Computed values

Calculations on YIr3Al2 [P6/mmm] with r2SCAN meta-GGA yield a D(E_F) with spin-orbit interaction of 0.48 per eV per atom and a cohesive energy E_c including the spin-orbit interaction of 5.97 eV atom⁻¹.